Simulation summary

r²SCAN predicts that TiPt$_6$Sn (P4/mmm) has a unit cell volume (16 atoms) of 251.0 Å³.

r²SCAN gives B$_7$P$_2$As$_3$Sb$_2$ (R3m) a unit cell volume (hexagonal axes, 42 atoms) of 602.0 Å³.

SevenNet-l3i5 (machine-learned potential) predicts that CaPb$_2$Se$_3$ (I4/mmm) has a unit cell volume of 348.3 Å³ and a number of atoms in the cell of 12.

rev-vdW-DF2 predicts that ordered SnS$_{0.25}$Se$_{0.75}$ (Pm) has a unit cell volume of 213.8 Å³ and a number of atoms in the cell of 8.

SG4 gives TiRu$_2$ (Cmmm) a unit cell volume of 168.6 Å³ and a number of atoms in the cell of 12.

r²SCAN gives La$_2$P$_3$ (R$\bar{3}$m) a unit cell volume (hexagonal axes) of 353.4 Å³ and a number of atoms in the cell of 15.

r²SCAN gives Gd$_8$Fe$_7$O$_{24}$ (P$\bar{1}$) a unit cell volume of 452.0 Å³ and a number of formula units Z of 1.

r²SCAN gives NbVGe4 (C2/m, monoclinic) a unit cell volume of 184.9 Å³, a number of atoms in the cell of 12 and a volume per atom of 15.41 Å³.

r²SCAN+rVV10 gives NaScTiO$_4$ (Pmc2$_1$) a unit cell volume of 304.6 Å³, a number of formula units Z of 4 and a volume per atom of 10.88 Å³.

LDA gives CdZn$_3$SeTe$_3$ (Amm2) a unit cell volume of 437.8 Å³ and a number of formula units Z of 2.

r²SCAN+rVV10 predicts that Zr$_2$TiCrS$_8$ (P$\bar{3}$m1) has a unit cell volume of 247.5 Å³, a number of formula units Z of 1 and a volume per atom of 20.62 Å³.

r²SCAN+U gives MgMn8Si10O30 (P1) a unit cell volume (Z = 1) of 566.4 Å³.

SevenNet-l3i5 (machine-learned potential) predicts that CuGeP2 (I-42d) has a unit cell volume of 306.4 Å³ and a number of atoms in the cell of 16.

r²SCAN gives perovskite-type ScRh$_3$B a unit cell volume (5 atoms) of 68.50 Å³ and a volume per atom of 13.70 Å³.

BEEF-vdW gives LuPt$_3$B (P4mm) a unit cell volume (Z = 1) of 80.08 Å³ and a volume per atom of 16.02 Å³.

r²SCAN gives Mo$_3$N (P$\bar{6}$m2) a unit cell volume of 52.20 Å³ and a number of atoms in the cell of 4.